Task: estimate the r²SCAN result for CaIn2 [P63/mmc].
Answer: modulus of rigidity (G) 34.1 GPa, Young's modulus 81.9 GPa, Poisson ratio (ν) 0.20, calculated density 5.52 g/cm³, bulk modulus 44.7 GPa and universal anisotropy index (5G_V/G_R + K_V/K_R − 6) 0.20

Q: What does r²SCAN give for tetragonal Ti2RuPt [P4/mmm, #123]?
A: The ħω_p (intraband, unscreened) is 4.90 eV, the minimum unscreened plasma energy over polarizations is 4.74 eV, the lowest bulk plasmon energy is 12.01 eV, the solar absorptance at zero transmittance is 44 %, the visible light transmittance of a 10 nm film is 22 % and the hyperbolic bandwidth is 0.00 eV.

Q: What does HSE give for a trigonal In5AlAs6(10-10) slab [P31m, #157] (12.7 Å thin film)?
A: The surface electron affinity (EA) is 3.88 eV.

Q: What does r²SCAN give for hexagonal ScHS [P-6m2, #187]?
A: The ΔE_hull is 0.0 meV/atom, the crystal binding energy relative to isolated atoms is 4.67 eV per atom and the calculated density is 3.47 g/cm³.